[r²SCAN] LaRhIrGa2 [#119]: energy above hull = 0.0 meV/atom, cohesive energy = 5.30 eV/atom, states at Fermi level = 0.42 per eV per atom, unenhanced Sommerfeld coefficient = 5.00 mJ/(mol K²), density = 10.12 g/cm³, formation energy with spin-orbit coupling = -0.858 eV/atom
[r2SCAN+rVV10] KCdPu2Br8 [P2/m]: energy above hull = 99 meV/atom, cohesive energy = 3.46 eV/atom, states at Fermi level = 0.52 per eV per atom, unenhanced Sommerfeld coefficient = 14.8 mJ/(mol K²), density = 5.17 g/cm³, formation energy with spin-orbit coupling = -1.631 eV/atom
[r²SCAN] Nb3AuGa [#198]: energy above hull = 88 meV/atom, cohesive energy = 5.34 eV/atom, states at Fermi level = 0.40 per eV per atom, unenhanced Sommerfeld coefficient = 4.75 mJ/(mol K²), density = 10.62 g/cm³, formation energy with spin-orbit coupling = -0.257 eV/atom
[r²SCAN] Co4Pt5 [I4/mmm]: energy above hull = 38 meV/atom, cohesive energy = 5.36 eV/atom, states at Fermi level = 0.60 per eV per atom, unenhanced Sommerfeld coefficient = 12.69 mJ/(mol K²), density = 16.42 g/cm³, formation energy with spin-orbit coupling = -0.093 eV/atom
[r²SCAN] Mg4PdPtGe2 [#187]: energy above hull = 47 meV/atom, cohesive energy = 3.57 eV/atom, states at Fermi level = 0.21 per eV per atom, unenhanced Sommerfeld coefficient = 4.00 mJ/(mol K²), density = 6.38 g/cm³, formation energy with spin-orbit coupling = -0.515 eV/atom
[r²SCAN] HfNb5C6 [C2/m]: energy above hull = 3 meV/atom, cohesive energy = 7.74 eV/atom, states at Fermi level = 0.33 per eV per atom, unenhanced Sommerfeld coefficient = 9.5 mJ/(mol K²), density = 8.66 g/cm³, formation energy with spin-orbit coupling = -0.718 eV/atom
[r²SCAN] YPt7Ge2 [#139]: energy above hull = 10 meV/atom, cohesive energy = 5.87 eV/atom, states at Fermi level = 0.28 per eV per atom, unenhanced Sommerfeld coefficient = 6.5 mJ/(mol K²), density = 15.78 g/cm³, formation energy with spin-orbit coupling = -0.658 eV/atom
[r²SCAN] CaAlAs [Cmcm]: energy above hull = 82 meV/atom, cohesive energy = 3.75 eV/atom, states at Fermi level = 0.06 per eV per atom, unenhanced Sommerfeld coefficient = 0.39 mJ/(mol K²), density = 3.25 g/cm³
[r²SCAN] KNa4Cu3F12 [#204]: energy above hull = 52 meV/atom, cohesive energy = 3.76 eV/atom, states at Fermi level = 0.76 per eV per atom, unenhanced Sommerfeld coefficient = 36.0 mJ/(mol K²), density = 3.53 g/cm³
[r²SCAN] HfZr2Pd4As4 [#6]: energy above hull = 0.0 meV/atom, cohesive energy = 5.05 eV/atom, states at Fermi level = 0.10 per eV per atom, unenhanced Sommerfeld coefficient = 2.5 mJ/(mol K²), density = 9.03 g/cm³, formation energy with spin-orbit coupling = -0.904 eV/atom
[r²SCAN] HfZr3Ru4 [#47]: energy above hull = 1 meV/atom, cohesive energy = 6.83 eV/atom, states at Fermi level = 0.22 per eV per atom, unenhanced Sommerfeld coefficient = 4.16 mJ/(mol K²), density = 10.34 g/cm³, formation energy with spin-orbit coupling = -0.757 eV/atom
[r²SCAN] Sc5Al [#8]: energy above hull = 73 meV/atom, cohesive energy = 4.08 eV/atom, states at Fermi level = 0.83 per eV per atom, unenhanced Sommerfeld coefficient = 11.70 mJ/(mol K²), density = 3.02 g/cm³
[r²SCAN] VMo2Cr [P4/mmm]: energy above hull = 107 meV/atom, cohesive energy = 4.85 eV/atom, states at Fermi level = 0.47 per eV per atom, unenhanced Sommerfeld coefficient = 4.48 mJ/(mol K²), density = 8.80 g/cm³
[r²SCAN] Ag2ZnGa3 [#25]: energy above hull = 138 meV/atom, cohesive energy = 2.51 eV/atom, states at Fermi level = 0.30 per eV per atom, unenhanced Sommerfeld coefficient = 4.26 mJ/(mol K²), density = 7.80 g/cm³
[r²SCAN] Zr2N [#136]: energy above hull = 0.0 meV/atom, cohesive energy = 6.77 eV/atom, states at Fermi level = 0.43 per eV per atom, unenhanced Sommerfeld coefficient = 3.06 mJ/(mol K²), density = 6.74 g/cm³
[r2SCAN+U] RaMn2Cm2O7 [#139]: energy above hull = 21 meV/atom, states at Fermi level = 0.08 per eV per atom, unenhanced Sommerfeld coefficient = 0.22 ×10⁻⁴ k_B/K per atom, density = 9.86 g/cm³, net moment = 0.00 μB per formula unit, formation energy with spin-orbit coupling = -2.849 eV/atom
[r²SCAN] LaZn3Ga4 [#123]: energy above hull = 22 meV/atom, cohesive energy = 2.82 eV/atom, states at Fermi level = 0.18 per eV per atom, unenhanced Sommerfeld coefficient = 3.28 mJ/(mol K²), density = 6.80 g/cm³
[r²SCAN] Rh5Ir4Zn [#123]: energy above hull = 31 meV/atom, cohesive energy = 5.80 eV/atom, states at Fermi level = 1.04 per eV per atom, unenhanced Sommerfeld coefficient = 24.5 mJ/(mol K²), density = 16.16 g/cm³, formation energy with spin-orbit coupling = -0.089 eV/atom
[r²SCAN] SrPdAl5 [P4/mmm]: energy above hull = 173 meV/atom, cohesive energy = 3.70 eV/atom, states at Fermi level = 0.26 per eV per atom, unenhanced Sommerfeld coefficient = 4.20 mJ/(mol K²), density = 4.00 g/cm³
[r²SCAN] La3Cu4Ge4 [#71]: energy above hull = 0.0 meV/atom, cohesive energy = 4.58 eV/atom, states at Fermi level = 0.38 per eV per atom, unenhanced Sommerfeld coefficient = 9.8 mJ/(mol K²), density = 7.18 g/cm³
[r²SCAN] Mn2VAl [#123]: energy above hull = 22 meV/atom, cohesive energy = 4.02 eV/atom, states at Fermi level = 0.26 per eV per atom, unenhanced Sommerfeld coefficient = 2.44 mJ/(mol K²), density = 5.60 g/cm³
[r²SCAN] YSi2 [#12]: energy above hull = 56 meV/atom, cohesive energy = 5.07 eV/atom, states at Fermi level = 0.18 per eV per atom, unenhanced Sommerfeld coefficient = 1.29 mJ/(mol K²), density = 4.06 g/cm³ [expt.: YSi2 (phase not stated): density 4.39 g/cm³]
[r²SCAN] BiCoS2 [R-3m]: energy above hull = 39 meV/atom, cohesive energy = 3.63 eV/atom, states at Fermi level = 0.14 per eV per atom, unenhanced Sommerfeld coefficient = 1.28 mJ/(mol K²), density = 6.95 g/cm³, formation energy with spin-orbit coupling = -0.378 eV/atom
[r²SCAN] Mn2Pd3Pt4 [#12]: energy above hull = 25 meV/atom, cohesive energy = 5.00 eV/atom, states at Fermi level = 0.72 per eV per atom, unenhanced Sommerfeld coefficient = 15.39 mJ/(mol K²), density = 14.92 g/cm³, formation energy with spin-orbit coupling = -0.382 eV/atom